Computed values

According to r2SCAN+rVV10, Na2Li2SrBi2 (space group R-3m) has a calculated E$_g$ (direct) of 0.87 eV and a calculated E$_g$^SOC of 0.34 eV.

At the r2SCAN+rVV10 with HSE06 band edges level, antisite Sn on the Pt sublattice (Sn$_{Pt}$) in Pt$_2$SnS$_6$ (space group C2/m, no. 12) (optimal growth conditions for forming the defect) shows an E$_f$(q = 0, E$_F$ = E$_{VBM}$) of 0.15 eV.

According to r²SCAN, ScPd$_8$Sn$_2$ (space group Immm, no. 71) has a 400–700 nm absorption cross section per volume of a sphere in water in the small-particle limit of 16 μm²/μm³ and a 700–1350 nm absorption cross section per volume of a sphere in water in the small-particle limit of 5.1 μm²/μm³.

At the r²SCAN level, YbRh$_2$SiP (space group I4mm, no. 107) shows an Yb 5d projected DOS at the Fermi level (states/eV per Yb atom) of 0.35, an Yb 4f projected DOS at the Fermi level (states/eV per Yb atom) of 1.13, a Rh 4d projected DOS at the Fermi level (states/eV per Rh atom) of 0.45, a Si 3p projected DOS at the Fermi level (states/eV per Si atom) of 0.16 and a P 3p projected DOS at the Fermi level (states/eV per P atom) of 0.28.

At the r2SCAN + spin-orbit coupling level, conduction electrons in CaSnSiO$_5$ (space group C2/c, no. 15) shows an absolute Seebeck coefficient S(T = 300 K) at doping level N = 1e+18 cm⁻³ of -388 μV/K, an absolute Seebeck coefficient S(T = 300 K) at doping level N = 1e+19 cm⁻³ of -199 μV/K and an absolute Seebeck coefficient S(T = 300 K) at doping level N = 1e+20 cm⁻³ of -62 μV/K.

According to r²SCAN, BaZn$_2$ (space group Imma, no. 74) has a calculated band gap of 0.00 eV.

According to r2SCAN+rVV10, TeSe$_4$ (space group Cc, no. 9) has a nonpolar reference energy per atom above the polar state of 65.3 meV atom⁻¹.

At the r²SCAN level, La$_2$Rh$_2$AlSi (space group P4mm, no. 99) (using the La$_2$Co$_2$AlSi cell parameters) shows a mean density of states in a window of roughly ±0.2 eV centred on E$_F$ of 0.426 states/eV per atom.

At the r²SCAN level, Y$_3$IrGa$_3$Si$_2$ (space group P$\bar{6}$2m, no. 189) shows an ε$_1$ at 633 nm of 8.9 and a dielectric loss factor ε″ at 633 nm wavelength of 26.

At the r2SCAN+DMFT at 600 K with a fixed double counting, paramagnetic level, Y$_3$Ni$_2$Ga$_7$ (space group Cmmm, no. 65) shows an E$_g$ (DMFT, paramagnetic) of 0.0 eV, a m*/m$_{band}$ (DMFT) of 1.07, a γ per formula unit (DMFT) of 13.2 mJ/(mol K²), a maximum root-mean-square z component of the instantaneous local moment in DMFT of 1.00 Bohr magnetons and a maximum single-axis long-lived local moment of the paramagnetic phase from DMFT of 0.04 Bohr magnetons.

At the r²SCAN level, LaRh2GaP (space group P4/nmm) shows a shortest Rh–P distance of 2.33 Å, a shortest Rh–Ga distance of 2.57 Å and a shortest La–Rh distance of 3.10 Å.

According to r2SCAN + spin-orbit coupling, C$_4$H$_6$FKN$_2$O$_6$S (space group P$\bar{1}$, no. 2) has a spin splitting of the valence band of 0.00 meV, a VB spin-splitting coefficient α of 0.00 eV Å, a SOC-induced conduction-band spin splitting of 0.00 meV and a SOC-induced spin-splitting parameter α (conduction band) of 0.00 eV Å.

According to r2SCAN with HSE06 band edges, a vacancy on the Cd sublattice (V$_{Cd}$) in B1 cadmium oxide has a zero-phonon line energy E$_{ZPL}$ for capture of a hole by the defect with charge +1 of 0.48 eV and a classical barrier for nonradiative hole capture in charge state +1 of 0.00 eV.

According to r²SCAN, Pd8AlBi2 (space group C2/m) has a V/N of 16.9 Å³ per atom.

According to r2SCAN+rVV10 with HSE06 band edges, Fd-3m C(100) on C2/c Nb2O5(111) has an E$_v$(C) - E$_v$(Nb$_2$O$_5$) of 2.42 eV and an E$_c$(C) - E$_c$(Nb$_2$O$_5$) of 3.62 eV.

According to r2SCAN+rVV10, K$_2$SCl$_6$ (space group Fm$\bar{3}$m, no. 225) has a ΔE$_{hull}$ of 0.0 meV atom⁻¹, an energy of cohesion of 2.67 eV per atom and a density ρ of 2.41 g/cm^3.